Calculations on the (1 1 1) surface plane of Fe-Co compound FeCo (No. 227) (outermost layer Fe, subsurface Co) with r2SCAN yield a surface energy of 2.65 J/m². With r²SCAN with hybrid band edges, we obtain for gallium nitride with an a-La0.8Dy0.2O1.5 overlayer (remark: a learned potential made the glass; this method failed a lab check: barrier for electrons; 4f levels left out) an electron barrier of 1.836 eV. With r²SCAN+D3(BJ), we obtain for a two-dimensional structure of ordered GaSe0.5S0.5 (No. 10) (1-layer) a cleavage energy of 0.27 J/m². Calculations on the vanadium ruthenium silicide VRu2Si (No. 225) with AM05 (remark: not the ground state) yield a net magnetic moment of 0.20 μB per atom. With r2SCAN, we obtain for the Y-Cu-Pb compound Y5CuPb3 (No. 193) an interband ε2 (0.5 eV) of 37, an interband ε2 (0.75 eV) of 24, an interband ε2 (1 eV) of 24, an interband ε2 (1.25 eV) of 19, an interband ε2 (1.5 eV) of 19 and an interband ε2 (2 eV) of 16. With r2SCAN, we obtain for the calcium aluminum oxide CaAl2O4 (No. 173) (temp. 600 K) a lattice thermal conductivity (a) of 1.9 W/(m K), a lattice thermal conductivity (b) of 1.9 W/(m K) and a lattice thermal conductivity (c) of 1.9 W/(m K). Calculations on Y4AsP2Se (No. 10) with r2SCAN yield a density of states within about 0.2 eV of the Fermi level of 0.208 states/eV per atom, a shear modulus (Hill average) of 60.99 GPa, a Young's modulus (Hill average) of 148.4 GPa, a Poisson's ratio (Hill average) of 0.216, a longitudinal speed of sound in a polycrystal of 5.785 km/s and a transverse speed of sound in a polycrystal of 3.481 km/s. Calculations on the Nb-Ni-Pt compound NbNi2Pt8 (No. 12) with r2SCAN yield a magnetisation of 0.20 T and a spin polarisation at Fermi level of -21 %. With HSE06, we obtain for the Pt-Rh-Cu compound PtRh2Cu (No. 65) a density of states within about 0.2 eV of the Fermi level of 0.867 states/eV per atom and a mean Fermi velocity of 4.544 10⁵ m/s. With r2SCAN, we obtain for the Sr-Au-In compound Sr4AuIn3 (No. 123) a unscreened plasma energy of free electrons of 4.76 eV, a least unscreened plasma energy over polarisations of 4.02 eV, a lowest plasmon of 10.18 eV, a plasmonic quality −ε1/ε2 at 633 nm of 0.79, a sunlight absorbed by an opaque piece of 33 % and a daylight through a 10 nm film of 44 %. Calculations on perovskite-type SmRh3B with r2SCAN yield a net moment without 4f moments of 0.58 μB per formula unit, a magnetisation without 4f moments of 0.092 T and a spin polarisation at Fermi level percent without 4f moments of -8. With PBEsol, we obtain for ordered Cd0.5Zn0.5O (No. 156) a lowest optical phonon at the zone centre (negative if imaginary) of 26.02 cm⁻¹, a mean lattice thermal conductivity at 300 K of 5.549 W/(m K), a lattice thermal conductivity across the c axis at 300 K of 6.942 W/(m K) and a mean lattice thermal conductivity at 300 K with a single isotope of each element of 5.711 W/(m K). With r²SCAN+U, we obtain for the calcium chromium fluoride Ca2CrF6 (No. 136) a Curie temperature of 1.2 K, a mean field temperature of 1.6 K, a Curie Weiss temperature of 1.6 K, a magnon bandwidth of 0.32 meV, a spin wave stiffness of 1.0 meV Å² and an exchange stiffness of 0.01 pJ/m. Calculations on electron transport in WTeO6 (No. 148) with r²SCAN + SOC yield a Seebeck coefficient at 300 K (doping 1e+18 per cm³) of -530 μV/K, a Seebeck coefficient at 300 K (doping 1e+19 per cm³) of -334 μV/K, a Seebeck coefficient at 300 K (doping 1e+20 per cm³) of -152 μV/K and a Seebeck coefficient at 300 K (doping 1e+21 per cm³) of -42 μV/K. Calculations on tetragonal VIr with HSE06 yield a bulk modulus of 314 GPa. Calculations on the samarium copper oxide SmCuO2 (No. 166) (temp. 600 K) with r2SCAN yield a cubic forces at classical thermal displacements percent of harmonic of 29, a four phonon percent of heat carrying phonons scattering of 34 and a tunnelling percent of conductivity of 4. With r²SCAN shifted to the HSE06 gap, we obtain for K2Pd(SeO4)2 (No. 2) a refractive index at long wavelengths of 1.65, an electronic permittivity of 2.74, a refractive index at 589 nm of 1.68, a birefringence at long wavelengths of 0.115, a birefringence at 589 nm of 0.135 and a Abbe number of 33. Calculations on Fe3Al2Si3O12 (No. 9) with r²SCAN+U yield a shear modulus of 96.5 GPa, a Young's modulus of 245 GPa, a Poisson ratio of 0.27, a density of 4.31 g/cm³, a hydrostatic bulk modulus of 180 GPa and a universal anisotropy index of 0.00. As measured, Fe3Al2Si3O12 (almandine garnet, Ia-3d) has a shear modulus of 99 GPa. As measured, Fe3Al2Si3O12 (almandine, Ia-3d) has a Young's modulus of 241.8 GPa and a Poisson's ratio of 0.27 (298 K, average over crystal directions). As measured, Fe3Al2Si3O12 (almandine garnet, Ia-3d) has a density of 4.312 g/cm³ (from unit cell). As measured, Fe3Al2Si3O12 (garnet (almandite), Ia-3d) has a bulk modulus of 168 GPa (298 K, isothermal, K0' set to 5.45, X-ray diffraction). Calculations on the V-W-Ru compound V5WRu6 (No. 10) with r2SCAN yield a field gradient Vzz (W) of -13.2 ×10²¹ V/m² and a field gradient's asymmetry (W) of 0.05. With MS-B86bl, we obtain for the scandium gold mercury carbide Sc4AuHgC2 (No. 187) a volume of 17.6 Å³ per atom. Calculations on ordered Ga0.75Al0.25Sb (1 0 0) (No. 215) (outermost layer half a plane of Ga, subsurface 2 Sb) with r²SCAN+rVV10 yield a surface energy of 0.86 J/m². With r²SCAN+rVV10, we obtain for RbAmPo2 (No. 166) a mean Bader basin volume (Rb) of 30.7 Å³, a mean Bader basin volume (Am) of 24.7 Å³ and a mean Bader basin volume (Po) of 54.7 Å³. With HSE06 + SOC, we obtain for ordered Ba1.5Ca0.5Ge (No. 72) a undoped Seebeck coefficient (a, 300 K) of -214 μV/K, a undoped Seebeck coefficient (a, 600 K) of -103 μV/K, a undoped Seebeck coefficient (a, 900 K) of -62 μV/K and a undoped Seebeck coefficient (b, 600 K) of 21 μV/K. With rVV10, we obtain for the nickel silicide NiSi2 (No. 123) a density of states within about 0.2 eV of the Fermi level of 0.372 states/eV per atom and a mean Fermi velocity of 6.581 10⁵ m/s. Calculations on holes in Be2Sn2AsP3 (No. 5) with r²SCAN + SOC (remark: The undoped crystal's own electrons and holes change the coefficient by 10 μV/K or more up to 10¹⁸ per cm³ at 900 K, and the second set's often at heavier doping and lower temperature too. Those values hang on the gap, and on giving electrons and holes the same relaxation time. r2SCAN usually makes a gap too narrow. HSE06 gives these bands a gap of 1.44 eV) yield a Seebeck coefficient at 900 K (doping 1e+18 per cm³) of 606 μV/K, a Seebeck coefficient at 900 K (doping 1e+19 per cm³) of 426 μV/K, a Seebeck coefficient at 900 K (doping 1e+20 per cm³) of 245 μV/K and a Seebeck coefficient at 900 K (doping 1e+21 per cm³) of 107 μV/K. Calculations on HfTiNiRh (F-43m) with r2SCAN yield a mean Bader basin volume (Hf) of 13.3 Å³, a mean Bader basin volume (Ti) of 10.3 Å³, a mean Bader basin volume (Ni) of 16.3 Å³ and a mean Bader basin volume (Rh) of 21.8 Å³. Calculations on Sr2SCl2 (No. 166) with vdW-DF-cx yield a lowest optical phonon at the zone centre (negative if imaginary) of 70.78 cm⁻¹. With r²SCAN+U, we obtain for the magnesium vanadium oxide MgV2O5 (No. 63) a largest atomic moment of 0.70 μB, a magnetisation of 0.00 T and a lead of parallel spins over the best other order of -3 meV per magnetic atom. With BEEF-vdW, we obtain for the Sr-Co-In compound SrCo2In2 (No. 139) a formation energy of 0.07 eV per atom. With r²SCAN+U, we obtain for the barium lanthanum chromium oxide BaLa2Cr2O7 (No. 139) an electron mass (in the ab plane) of 0.78 m_e and an electron mass (along c) of 2.8 m_e. With HSE06, we obtain for the Si–O complex (Si_N–O_i) in beta-Si3N4 (remark: Si_N–O_i(+3) can rearrange into a lower defect; the host may rearrange around Si_N–O_i(+3); Si_N–O_i can rearrange into a lower defect) a binding energy (positive if they attract) (Fermi level at the valence band's top) of 4.65 eV. With r²SCAN+rVV10, we obtain for 413 MAX phase AlTi4N3(0001) on a trigonal GST(0001) substrate (remark: this method failed a lab check: work of separation) a work of separation of 1.97 J/m².